First-principles data

Formula & Space group & Case & Functional & Remark & Result \\
\hline
BaCu2GeS4 & P3121 & at 3 GPa & DFT (r2SCAN) & - & minimum optical phonon frequency ω_min at the Γ point (imaginary modes negative) 49.04 cm^-1; average high-frequency dielectric constant 7.053; static refractive index n(0) averaged over directions 2.656 \\
ZrAgCu & I4mm & - & DFT-PBEsol & - & minimum optical phonon frequency ω_min at the Γ point (imaginary modes negative) 147.4 cm^-1 \\
Cd3ZnSe3Te & Cm & - & MACE-MPA-0 (machine-learned potential) & - & minimum optical phonon frequency ω_min at the Γ point (imaginary modes negative) 32.89 cm^-1 \\
Li2MgGeTe4 & I-4 & +2% biaxial strain in the (001) plane & DFT (r2SCAN) & - & minimum optical phonon frequency ω_min at the Γ point (imaginary modes negative) 45.79 cm^-1; average high-frequency dielectric constant 6.041; static refractive index n(0) averaged over directions 2.458 \\
KGeP & P63mc & - & PET-OMAD-S (machine-learned potential) & - & minimum optical phonon frequency ω_min at the Γ point (imaginary modes negative) 55.86 cm^-1 \\
AuF2 & Cmce & +2% uniaxial strain along [001] & r²SCAN+D3(BJ) & doubtful & minimum optical phonon frequency ω_min at the Γ point (imaginary modes negative) -110.2 cm^-1 \\
Sr2SnPbSi & Pm & +2.4% biaxial strain in the (010) plane & HSE12s & - & minimum optical phonon frequency ω_min at the Γ point (imaginary modes negative) 49.86 cm^-1 \\
Ga4AlBN6 & R3 & at 2 GPa & DFT (r2SCAN) & - & minimum optical phonon frequency ω_min at the Γ point (imaginary modes negative) 166.1 cm^-1 \\